First-principles data

trigonal SnSb2 (P-3m1, #164); PBEsol; total spin moment 0.00 μB per formula unit
PbBiTe2I (P21/m); HSE06+D3; total spin moment 0.00 μB per formula unit